Simulation summary

hexagonal AlB$_2$As$_3$ (P6$_3$mc) was studied in r2SCAN, where its cell volume (Z = 2) equals 199.3 Å³.
Within MACE-MPA-0 (machine-learned potential), tetragonal Sc$_2$NbAlC (P4/mmm) is found to have a cell volume of 86.07 Å³, a number of formula units Z of 1 and a volume per atom of 17.21 Å³.
Within r2SCAN, A15 Fe is found to have a unit cell volume of 96.08 Å³ and a number of atoms in the cell of 8.
Within r2SCAN, CaSi2Sb (P21) is found to have a unit-cell volume (Z = 4) of 412.0 Å³.
tetragonal TiNi$_6$Ga (P4/mmm) was studied in r2SCAN, where its cell volume V (Z = 1) equals 89.59 Å³ and its volume per atom equals 11.20 Å³.
Within r2SCAN+rVV10, orthorhombic CsFe$_2$S$_3$ (Cmcm) is found to have a volume of the conventional unit cell (Z = 4) of 595.2 Å³.
Within PET-OMAD-S (machine-learned potential), monoclinic ScAlO$_3$ (P2$_1$/m) is found to have a cell volume V of 118.3 Å³ and a number of formula units Z of 2.
tetragonal Mg$_2$Sc$_2$Ag$_3$Zn (P$\bar{4}$m2) was studied in r2SCAN, where its volume of the conventional unit cell (8 atoms) equals 148.5 Å³.
Within PBE+D3(BJ), rhombohedral AuVO$_2$ (R$\bar{3}$m) is found to have a volume of the conventional unit cell (hexagonal axes) of 159.8 Å³ and a number of atoms in the cell of 12.
Within PET-MAD-S 1.6+D3(BJ) (machine-learned potential), rhombohedral ScSbSeTe$_2$ (R3m) is found to have a unit cell volume (hexagonal axes) of 434.4 Å³, a number of formula units Z of 3 and a volume per atom of 28.96 Å³.
Within r2SCAN, monoclinic PbHf$_7$O$_{15}$ (P2$_1$) is found to have a cell volume V (Z = 2) of 562.6 Å³ and a volume per atom of 12.23 Å³.
Within PET-OMat-S (machine-learned potential), monoclinic La$_6$Sb$_2$Bi$_3$As (C2) is found to have a cell volume (Z = 2) of 841.4 Å³.
tetragonal ordered Cs$_{0.5}$Rb$_{0.5}$CdSb (P4mm) was studied in HSEsol, where its unit-cell volume equals 206.5 Å³, its number of atoms in the cell equals 6 and its volume per atom equals 34.42 Å³.
Within r2SCAN, MgZnHgTe3 (Imm2) is found to have a volume of the conventional unit cell (12 atoms) of 390.3 Å³.
Within SCAN, cubic CdSc$_3$N (Pm$\bar{3}$m) is found to have a unit cell volume of 87.97 Å³ and a number of formula units Z of 1.
3R-CuCNS was studied in PET-OMAD-S (machine-learned potential), where its volume of the conventional unit cell (hexagonal axes, Z = 3) equals 199.1 Å³ and its volume per atom equals 16.59 Å³.
Bi2Ga4O9 (Pbam) was studied in LDA, where its unit cell volume equals 376.5 Å³, its number of formula units Z equals 2 and its volume per atom equals 12.55 Å³.
orthorhombic Cu$_2$NiSn (Amm2) was studied in PBEsol, where its unit-cell volume equals 212.7 Å³ and its number of formula units Z equals 4.
InCuO (Cmme) was studied in PBEsol, where its unit cell volume (12 atoms) equals 204.3 Å³ and its volume per atom equals 17.02 Å³.
Within r2SCAN, CsVI3 (P63/mmc) (remark: not the ground state) is found to have a unit-cell volume of 405.9 Å³, a number of atoms in the cell of 10 and a volume per atom of 40.59 Å³.
orthorhombic ZrSnSe$_4$ (Imma) was studied in r2SCAN, where its conventional cell volume equals 652.1 Å³ and its number of atoms in the cell equals 24.
Within r2SCAN, SnTe (R3m) is found to have a unit-cell volume (hexagonal axes) of 197.1 Å³ and a number of atoms in the cell of 6.
Within SCAN, hexagonal Nb$_4$InZnC$_2$ (P$\bar{6}$m2) is found to have a volume of the unit cell of 120.2 Å³ and a number of formula units Z of 1.
Within PBE+U, tetragonal CaTiO$_3$ (P4mm) is found to have a unit cell volume of 60.81 Å³, a number of formula units Z of 1 and a volume per atom of 12.16 Å³.
Y3Ge5 (P-62c) was studied in r2SCAN, where its unit cell volume equals 343.7 Å³ and its number of atoms in the cell equals 16.
Within r2SCAN+U+rVV10, rhombohedral Rb$_3$Na$_3$MnBr$_8$ (R$\bar{3}$m) is found to have a conventional cell volume (hexagonal axes) of 1485 Å³ and a number of formula units Z of 3.
Within SG4, MoPd2 (I4/mmm) is found to have a unit cell volume (Z = 2) of 87.66 Å³.
Within r2SCAN+D4, orthorhombic W$_2$MoB$_3$ (Cmcm) is found to have a unit cell volume (24 atoms) of 246.0 Å³ and a volume per atom of 10.25 Å³.
Within MACE-MPA-0+D3(BJ) (machine-learned potential), monoclinic In$_2$Hf$_2$O$_7$ (C2/m) is found to have a unit cell volume (22 atoms) of 335.9 Å³.
tetragonal CdMgPt$_2$Al (I$\bar{4}$m2) was studied in HSE06, where its unit-cell volume equals 180.5 Å³ and its number of formula units Z equals 2.
tetragonal ScGaAl$_2$Sb$_4$ (P4/mmm) was studied in r2SCAN, where its unit cell volume (Z = 1) equals 194.6 Å³ and its volume per atom equals 24.32 Å³.
Within r2SCAN+rVV10, orthorhombic Cs$_2$Cr$_3$P$_3$ (Amm2) is found to have a volume of the conventional unit cell (Z = 4) of 797.4 Å³.